Computed values

1. CoTbSi (#62): r2SCAN cell volume V (Z = 4) 200.2 Å³, volume per atom 16.68 Å³